First-principles data

When breithauptite (nickel antimonide) is calculated with PBEsol, the lowest optical phonon at the zone centre (negative if imaginary) is 133.3 cm⁻¹, the resistivity from phonons at 300 K (in the basal plane) is 8.214 μΩ cm, the resistivity from phonons at 300 K (along c) is 10.56 μΩ cm, the electron-phonon coupling constant λ is 0.293 and the electrons' mean free path at 300 K is 11.88 nm.
When ScAlN2 [P-4m2] (-1.6% biaxial strain in the (001) plane) is calculated with PBE, the lowest optical phonon at the zone centre (negative if imaginary) is 260.0 cm⁻¹.